Crystal  Symmetry  Theory  Remark  Result
Fr2LuAgI3Br3  Fmm2, No. 42  DFT-r2SCAN  -  volumetric mass density 5.659 g/cc; average nearest-neighbour interatomic distance 3.090 Å; unit-cell edge length a 11.38 Å; unit cell dimension b 11.89 Å; c-axis length 11.71 Å; mean interatomic distance between bromine and its 2 nearest neighbouring atoms 2.846 Å
amorphous Ta59La41 oxide  -  r²SCAN with HSE06's shift  a learned potential made the glass  calculated E_Tauc 4.930 eV; optical constant n at 633 nm 2.060
Ag3(PF6)F2  C222, No. 21  r²SCAN and r²SCAN+rVV10  -  largest purely electronic Pockels coefficient rel 0.17 pm/V
HfTa2B6  P6/mmm  DFT-r2SCAN  -  bulk modulus B 296 GPa